Si-site Sn at the interface of TiSi$_{2}$(010) (C54 structure) with silicon (001) (0.67 x 10^14 cm^-2) was studied in r2SCAN (remark: an idealized interface; this method failed its lab check), where its ΔSBH for electrons (doped − undoped) equals -0.01 eV.
Within r2SCAN, B in place of Si at the interface of Al(001) on Si(001) (1.69×10¹⁴ per cm²) (remark: a lone dopant may differ; an idealized interface; this method failed its lab check) is found to have a ΔSBH for electrons (doped − undoped) of 0.06 eV.
Sb substituting for Ge or Si at the PtSi(110)/Si$_{0.5}$Ge$_{0.5}$(111) interface (1.25 x 10^14 cm^-2) was studied in HSE06 (remark: the Fermi level reaches a band edge; a lone dopant may differ; an idealized interface; the same calculation in r2SCAN failed its lab check), where its ΔSBH for electrons (doped − undoped) equals -0.21 eV.
Within r2SCAN, Al(001)/Ge(001) interface with C on the Ge site (1.55 x 10^14 cm^-2) (remark: another sort of site lies lower; the Fermi level reaches a band edge; an idealized interface; this method failed its lab check) is found to have a ΔSBH for electrons (doped − undoped) of 0.15 eV.
Bi substituting for Ge or Si at the NiSi$_{0.5}$Ge$_{0.5}$(010)/Si$_{0.5}$Ge$_{0.5}$(001) interface (1.62 x 10^14 cm^-2) was studied in HSE06 (remark: an idealized interface; the same calculation in r2SCAN failed its lab check), where its ΔSBH for electrons (doped − undoped) equals -0.21 eV.
Within HSE06, C49-TiSi$_{2}$(021) contact to Si(110) with interstitial fluorine at the interface (1.19 x 10^14 cm^-2) (remark: another sort of site lies lower; an idealized interface; the same calculation in r2SCAN failed its lab check) is found to have a ΔSBH for electrons (doped − undoped) of -0.13 eV.
Within r2SCAN, Mg in place of In at the interface of Au(001) on InP(001) (1.43×10¹⁴ per cm²) (remark: a lone dopant may differ; an idealized interface; this method failed its lab check on Si and Ge) is found to have a ΔSBH for electrons (doped − undoped) of 0.17 eV.
Within HSE06, Ge in place of Si at the interface of Er3Si5(11-21) on Si(001) (1.69×10¹⁴ per cm²) (remark: a coarse k-mesh; an idealized interface; the same calculation in r2SCAN failed its lab check) is found to have a ΔSBH for electrons (doped − undoped) of 0.00 eV.
Within HSE06, interstitial H at the type-B CoSi$_{2}$(111)/Si(111) interface (1.95 x 10^14 cm^-2) (remark: a lone dopant may differ; an idealized interface; the same calculation in r2SCAN failed its lab check) is found to have a ΔSBH for electrons (doped − undoped) of 0.23 eV.
Within HSE06, sulfur replacing silicon at the interface between type-A CoSi$_{2}$(111) and Si(111) (1.95 x 10^14 cm^-2) (remark: a nearly equal site gives another shift; a lone dopant may differ; an idealized interface; the same calculation in r2SCAN failed its lab check) is found to have a ΔSBH for electrons (doped − undoped) of 0.27 eV.